When IrCd₂Na₂O₆ in C2/m is calculated with DFT (r2SCAN), the volume of the conventional unit cell is 296.6 Å³, the number of atoms in the cell is 22 and the volume per atom is 13.48 Å³.
When AlB5N6 in P31m is calculated with GFN1-xTB (tight binding), the volume of the conventional unit cell is 80.86 Å³ and the number of atoms in the cell is 12.
We ran DFT (PBE) on Al₂AsP in P3m1 and found that its volume of the conventional unit cell is 88.60 Å³ and its number of formula units Z is 1.
When Al₂BAs₃ in P3m1 is calculated with PBEsol+D3(BJ), the volume of the conventional unit cell is 116.0 Å³ and the number of formula units Z is 1.
When Sr₂LiAsO in P4/mmm is calculated with PBEsol+D3(BJ), the volume of the conventional unit cell is 99.85 Å³ and the number of atoms in the cell is 5.
When Sr3Zn6Ga3Pb2Ge in Fmm2 is calculated with DFT (r2SCAN), the volume of the conventional unit cell (Z = 4) is 1326 Å³ and the volume per atom is 22.09 Å³.
When WReS₃Se in P3m1 is calculated with rVV10, the volume of the conventional unit cell is 114.1 Å³, the number of formula units Z is 1 and the volume per atom is 19.01 Å³.
We ran optB86b-vdW on Au₂Cu₃ in I4/mmm and found that its volume of the conventional unit cell is 140.8 Å³ and its number of formula units Z is 2.